First-principles data

wolframite-type MgMoO4 / r²SCAN (remark: elastically unstable) / density: 4.69 g cm⁻³
Ni3Sn4 in C2/m, at 10 GPa / GGA-PBEsol / lowest Γ-point phonon frequency excluding acoustic modes (imaginary reported as negative): 105.6 cm⁻¹